compound & symmetry & theory & result \\
\hline
Ti4AlC2Se & P-6m2 & GAM & volume of the conventional unit cell 107.7 Å³; number of atoms in the cell 8 \\
Ba3Al2P4 & No. 15 & DFT-r2SCAN & volume of the conventional unit cell 1007 Å³; number of formula units Z 4 \\
RaBa2Sb2 & No. 164 & r2SCAN+rVV10 & volume of the conventional unit cell 225.3 Å³; number of atoms in the cell 5 \\
Cu4Zn3Al & No. 229 & DFT-r2SCAN & volume of the conventional unit cell (Z = 2) 200.3 Å³; volume per atom 12.52 Å³ \\
NbMo & No. 221 & PET-OMat-S (machine-learned potential) & volume of the conventional unit cell (Z = 1) 33.85 Å³; volume per atom 16.93 Å³ \\
trirutile ZnTa2O6 & - & DFT-r2SCAN & volume of the conventional unit cell (Z = 2) 206.6 Å³; volume per atom 11.48 Å³ \\
RbNa2Mn2F7 & No. 139 & PBE+U & volume of the conventional unit cell (24 atoms) 371.3 Å³ \\
Y16Ni15ThO56 & R-3m & r2SCAN+U & volume of the conventional unit cell (hexagonal axes, 264 atoms) 2909 Å³ \\
Rb2MnTe2 & No. 72 & DFT-PBEsol & volume of the conventional unit cell (20 atoms) 766.1 Å³ \\
ordered BiSbSe1.5Te1.5 & No. 8 & MACE-MPA-0+D3(BJ) (machine-learned potential) & volume of the conventional unit cell 602.1 Å³; number of atoms in the cell 20 \\
GaAl5P5As & Cm & DFT-PBE & volume of the conventional unit cell 511.0 Å³; number of formula units Z 2; volume per atom 21.29 Å³ \\
moissanite-6H (SiC) & - & DFT-PBEsol & volume of the conventional unit cell (Z = 6) 124.0 Å³ \\